Simulation summary

UTeS in Pnma was studied in r2SCAN meta-GGA, where its resistivity times mean free path along worst axis equals 523 ×10⁻¹⁶ Ω m². Sc2Cu3Ag in P4mm was studied in r2SCAN meta-GGA, where its resistivity times mean free path along worst axis equals 21.8 ×10⁻¹⁶ Ω m². Mg₃Sn₅ in P4/mmm was studied in r2SCAN meta-GGA, where its resistivity times mean free path along worst axis equals 16.3 ×10⁻¹⁶ Ω m². Within r2SCAN meta-GGA, Ru2Si in I4/mmm is found to have a resistivity times mean free path along worst axis of 8.51 ×10⁻¹⁶ Ω m². La₂RhAu₃Ga₄ in P-4m2 was studied in r2SCAN meta-GGA, where its resistivity times mean free path along worst axis equals 73.4 ×10⁻¹⁶ Ω m². Nb4WRh in P2/m was studied in r2SCAN meta-GGA, where its resistivity times mean free path along worst axis equals 14.6 ×10⁻¹⁶ Ω m². Within r2SCAN meta-GGA, InGa₅ in Cmmm is found to have a resistivity times mean free path along worst axis of 7.34 ×10⁻¹⁶ Ω m². GaZr₃N₂ in P6₃/mmc was studied in r2SCAN meta-GGA, where its resistivity times mean free path along worst axis equals 22.8 ×10⁻¹⁶ Ω m². Within r2SCAN meta-GGA, Ti₁₀PdSb₅ in I422 is found to have a resistivity times mean free path along worst axis of 51.3 ×10⁻¹⁶ Ω m². Sc4BBr2Cl3 in C2/m was studied in r2SCAN meta-GGA, where its resistivity times mean free path along worst axis equals 317 ×10⁻¹⁶ Ω m². CaScRuO₆ in P-31c was studied in r2SCAN meta-GGA, where its resistivity times mean free path along worst axis equals 196 ×10⁻¹⁶ Ω m² and its spin polarisation of current equals 100 %. CrAu₈Al₂ in C2/m was studied in r2SCAN meta-GGA, where its resistivity times mean free path along worst axis equals 15.9 ×10⁻¹⁶ Ω m² and its spin polarisation of current equals 7 %. Sc₅Ni₄Ga in P4/mmm was studied in r2SCAN meta-GGA, where its resistivity times mean free path along worst axis equals 12.9 ×10⁻¹⁶ Ω m². Within r2SCAN meta-GGA, Cu₅O₄(PO₄)₂ in P2₁/c is found to have a resistivity times mean free path along worst axis of 891 ×10⁻¹⁶ Ω m² and a spin polarisation of current of 97 %. Cr₇Mn in R-3m was studied in r2SCAN meta-GGA, where its resistivity times mean free path along worst axis equals 27.0 ×10⁻¹⁶ Ω m². Within r2SCAN meta-GGA, Mg₂FePd₉ in P4/mmm is found to have a resistivity times mean free path along worst axis of 13.9 ×10⁻¹⁶ Ω m² and a spin polarisation of current of 29 %.